First-principles data

r2SCAN predicts that Ca₂HfTiP₄ (space group P2/m) has a DOS at the Fermi level of 0.15 per eV per atom. r²SCAN + SOC gives holes in Li₂MgBr₄ (space group Cmmm) an absolute Seebeck coefficient S(T = 600 K) at doping level N = 1e+18 cm⁻³ of 747 μV/K, an absolute Seebeck coefficient S(T = 600 K) at doping level N = 1e+19 cm⁻³ of 549 μV/K, an absolute Seebeck coefficient S(T = 600 K) at doping level N = 1e+20 cm⁻³ of 352 μV/K and an absolute Seebeck coefficient S(T = 600 K) at doping level N = 1e+21 cm⁻³ of 166 μV/K. r2SCAN predicts that ZrNiPt₆ (space group C2/m) has a DOS at the Fermi level of 0.84 per eV per atom. r2SCAN gives Ta₂Nb₃O₁₂ (space group Pbcn) a principal component of the electric field gradient at the tantalum site of 3.86 ×10²¹ V/m², an EFG asymmetry (Ta) of 0.32, an absolute value of the nuclear quadrupole coupling constant of tantalum of 296 MHz and a highest NQR transition frequency for Ta of 62.8 MHz. r²SCAN+rVV10 predicts that CsAs (space group P-62m) has an electron effective mass m* of 1.20 m_e. r2SCAN gives Ba₄PdBi (space group C2/c) a principal component of the electric field gradient at the palladium site of 7.08 ×10²¹ V/m², an EFG asymmetry (Pd) of 0.73, an absolute value of the nuclear quadrupole coupling constant of palladium of 113 MHz, a highest NQR transition frequency for Pd of 31.2 MHz, a principal component of the electric field gradient at the bismuth site of -6.65 ×10²¹ V/m² and an EFG asymmetry (Bi) of 0.78. PBEsol gives YHfN (space group P-6m2) a lowest q = 0 optical phonon frequency ν_opt (minus sign if imaginary) of 51.44 cm^-1. r²SCAN+rVV10 gives CaZn₂(BO₃)₂ (space group P-3) an in-plane (ab) hole effective mass of 2.5 m_e and a hole eff. mass (c direction) of 46 m_e. r2SCAN predicts that BaZn₃Sn₄O₁₂ (space group Im-3) (temperature: 600 K) has a cubic anharmonic force as a percentage of the harmonic force at classical thermal displacements of 22, a percentage contribution of four-phonon processes to the scattering of heat-carrying phonons of 14 and a percentage of lattice thermal conductivity from wave-like tunnelling of 23. r2SCAN predicts that Y₃Fe₄Ge₂Si₄ (space group Cmmm) has an E_f of -0.56 eV/atom. r²SCAN + SOC gives SrSc₂Se₄ (space group Cmcm) a split-off energy Δso of 0.35 eV, a spin splitting of the valence band of 0.00 meV, a coefficient α of the SOC-induced valence-band spin splitting of 0.00 eV Å, a conduction-electron spin splitting of 0.00 meV and a coefficient α of the linear-in-k spin splitting in the conduction band of 0.00 eV Å. HSE06 gives RhTe₅ (space group Cmmm) (at 1.5 gigapascals) a computed bandgap energy of 0.00 eV.